DFT results

orthorhombic Ga$_3$AsN$_2$ in Cmc2$_1$ by PBEsol -> unit cell volume 343.6 Å³, number of atoms in the cell 24, volume per atom 14.32 Å³
tetragonal CaMg$_4$Sn$_2$ in P4$_2$/mnm by r²SCAN -> conventional cell volume 354.3 Å³, number of formula units Z 2, volume per atom 25.31 Å³
tetragonal Ta$_5$WRu$_4$ in P4/mmm by HSEsol -> unit cell volume 155.3 Å³, number of formula units Z 1
monoclinic Y$_4$ScInN$_6$ in Cm by PET-OMAD-S+D3(BJ) (machine-learned potential) -> unit-cell volume 316.7 Å³, number of formula units Z 2, volume per atom 13.20 Å³
BaFe2Si2N in I4/mmm by PBEsol -> conventional cell volume (12 atoms) 182.4 Å³
monoclinic SnPbGe$_3$Si$_3$ in Pm by optB88-vdW -> volume of the conventional unit cell 208.6 Å³, number of atoms in the cell 8
cubic Rb$_2$NaZnF$_6$ in Fm-3m by PBEsol -> unit cell volume 599.7 Å³, number of atoms in the cell 40, volume per atom 14.99 Å³
monoclinic Sr$_3$YFeN$_4$ in P2$_1$/m by r²SCAN -> conventional cell volume (18 atoms) 336.6 Å³
linnaeite (tricobalt tetrasulfide) by PBE+U -> cell volume (56 atoms) 884.2 Å³
SiCO4 in P21 by PBEsol -> conventional cell volume 118.7 Å³, number of formula units Z 2
trigonal MnBiSbO$_6$ in P312 by HSE06 -> cell volume (Z = 1) 114.9 Å³
orthorhombic K$_2$CuBr in Cmcm by SG4 -> volume of the unit cell (Z = 4) 561.3 Å³
triclinic digallium pentatelluride in P-1 by rVV10 (remark: doubtful: it relaxed to a cell whose proportions differ from the given one's by over 8%) -> unit cell volume 230.6 Å³, number of atoms in the cell 7
orthorhombic CeB in Cmcm by r²SCAN -> conventional cell volume 161.8 Å³, number of atoms in the cell 8
MgHf2O5 in Cmcm by r²SCAN -> cell volume (Z = 4) 418.8 Å³, volume per atom 13.09 Å³
orthorhombic ZrNb$_2$Mn in Immm by PBEsol -> conventional cell volume (Z = 2) 132.9 Å³
TaPt6Pb in Amm2 by r²SCAN -> volume of the conventional unit cell (Z = 6) 791.7 Å³
rhombohedral LiYS$_2$ in R-3m by vdW-DF3-opt2 -> unit cell volume (hexagonal axes, 12 atoms) 238.6 Å³
trigonal In$_2$AlN$_3$ in P3m1 by SevenNet-0+D3(BJ) (machine-learned potential) -> unit cell volume 83.47 Å³, number of atoms in the cell 6, volume per atom 13.91 Å³
tetragonal TaRhCu$_2$ in I-4m2 by PBEsol -> unit-cell volume 107.0 Å³, number of atoms in the cell 8
trigonal Zn$_4$S$_3$Se in P3m1 by PET-OMAD-S+D3(BJ) (machine-learned potential) -> unit-cell volume 155.2 Å³, number of atoms in the cell 8
MgTiTa in P4/nmm by EAM (force field) -> conventional cell volume (Z = 2) 118.8 Å³
monoclinic Ba$_2$Cu$_2$O$_3$ in C2/m by r²SCAN -> conventional cell volume 295.5 Å³, number of formula units Z 2, volume per atom 21.11 Å³
TiSe2 in R-3m by r²SCAN -> unit cell volume (hexagonal axes, Z = 3) 230.3 Å³
Sn2As in P-3m1 by r²SCAN+rVV10 -> unit cell volume (Z = 1) 76.29 Å³
Al3In5P2As2Sb4 in Cm by PBEsol -> unit cell volume 905.5 Å³, number of formula units Z 2
tetragonal YCoP$_2$ in I-4m2 by HSE06 -> conventional cell volume (8 atoms) 128.9 Å³
cubic ZnGe$_2$ in Fm-3m by PBEsol -> unit cell volume 226.2 Å³, number of formula units Z 4
tetragonal YZn$_5$Sb in P4/mmm by SevenNet-0 (machine-learned potential) -> unit-cell volume (Z = 1) 144.5 Å³, volume per atom 20.65 Å³
Na4H4TeS3 in Cm by BLYP+D3 -> unit cell volume (24 atoms) 451.8 Å³
Sb2S2Te in I4/mmm by SevenNet-0 (machine-learned potential) -> conventional cell volume 253.3 Å³, number of formula units Z 2
orthorhombic Nb$_7$B$_2$ in Pmmn by r²SCAN -> volume of the conventional unit cell 1084 Å³, number of atoms in the cell 72